Calculated properties

According to rev-vdW-DF2, Ge₂Al₂Se₅ (space group P3̄m1) has a cell volume (Z = 1) of 198.3 Å³.

According to HSEsol, Nb₅Mo (space group Cmmm) has a cell volume (12 atoms) of 204.0 Å³.

According to r²SCAN, W₂Pd₂AgAu (space group Imma) has a cell volume (Z = 4) of 383.5 Å³.

According to r2SCAN+U+rVV10, Cu₃(SeO₃)₂F₂ (space group C2/m) has a cell volume of 339.6 Å³ and a number of formula units Z of 2.

According to r2SCAN+U, PbMnCr₂O₈ (space group C2/m) has a cell volume (Z = 2) of 353.5 Å³.

According to PBEsol, MgAgInSe₂S (space group Cm) has a cell volume of 308.2 Å³ and a number of formula units Z of 2.

According to r²SCAN, EuH (space group Fm-3m) has a cell volume (8 atoms) of 141.4 Å³ and a volume per atom of 17.67 Å³.

According to HSE06, CdPb₃SSeTe₂ (space group Cm) has a cell volume of 509.6 Å³ and a number of atoms in the cell of 16.

According to PET-OMAD-S (machine-learned potential), CuPd₂In (space group Fm3̄m) has a cell volume (Z = 4) of 240.0 Å³.

At the r²SCAN level, Sr₆GaBiO₂ (space group P4/mmm) shows a cell volume (Z = 1) of 270.2 Å³.

At the r²SCAN level, Rb₂NaHgF₆ (space group I4/m) shows a cell volume (Z = 2) of 337.9 Å³.

At the PBEsol level, ScTi3N4 (space group Pm-3m) shows a cell volume (8 atoms) of 77.72 Å³.

According to r2SCAN+rVV10, Mn₄Co₅ (space group I4/mmm) has a cell volume (18 atoms) of 216.0 Å³.

At the PBE+D3(BJ) level, TiWMo2Se6Te2 (space group Cm) shows a cell volume of 505.4 Å³ and a number of formula units Z of 2.

According to HSE06, Mg2Ir4InGe3 (space group P-4m2) has a cell volume (10 atoms) of 175.3 Å³.

According to HSE06+D3, rutile FeF₂ (remark: D3 may have made this false) has a cell volume (Z = 2) of 72.36 Å³.

At the HSE06 level, Co₂NiSn₂ (space group R3m) shows a cell volume (hexagonal axes) of 212.4 Å³, a number of atoms in the cell of 15 and a volume per atom of 14.16 Å³.

According to PBEsol, NbNiPd (space group I4mm) has a cell volume (6 atoms) of 85.40 Å³.

At the r²SCAN level, Sr₄NiPtCu₂P₄ (space group Imm2) shows a cell volume (Z = 2) of 498.7 Å³.

According to PET-OMat-S (machine-learned potential), Mn₂Pd₈Ga (space group C2/m) (remark: not the ground state) has a cell volume (22 atoms) of 333.5 Å³.

At the r2SCAN+rVV10 level, YBiO₄ (space group C2/c) shows a cell volume of 310.8 Å³, a number of atoms in the cell of 24 and a volume per atom of 12.95 Å³.

According to r2SCAN+rVV10, Cs4Ag2VAsTe8 (space group P-1) has a cell volume (32 atoms) of 1231 Å³ and a volume per atom of 38.46 Å³.

At the r²SCAN level, InCu₃Au₄Sn₄ (space group C2/m) shows a cell volume (24 atoms) of 467.1 Å³ and a volume per atom of 19.46 Å³.

According to r²SCAN, ScCrO₃ (space group R3̄) has a cell volume (hexagonal axes, Z = 6) of 320.1 Å³.

According to vdW-DF, columbite-type SnO₂ has a cell volume of 157.1 Å³ and a number of formula units Z of 4.

According to r²SCAN, CoPt₁₂Cu₃ (space group P4/mmm) has a cell volume (Z = 1) of 231.0 Å³.

According to r2SCAN+rVV10, Tl₄Sb (space group P4/mcc) has a cell volume of 305.8 Å³ and a number of atoms in the cell of 10.

According to AM05, Cs₂AlCl₅ (space group I4mm) has a cell volume of 571.4 Å³, a number of atoms in the cell of 16 and a volume per atom of 35.71 Å³.

According to vdW-DF2, NbSe₂ (space group P6₃mc) has a cell volume (12 atoms) of 300.7 Å³.

At the r2SCANh level, Mg₆Nb₅O₁₇(PO₄) (space group Cm) shows a cell volume (66 atoms) of 858.7 Å³ and a volume per atom of 13.01 Å³.

According to r²SCAN, Ti2AuGa (space group P4/mmm) has a cell volume of 65.08 Å³ and a number of formula units Z of 1.

According to PBEsol, Ca4AlAs (space group P4/mmm) has a cell volume of 187.0 Å³ and a number of atoms in the cell of 6.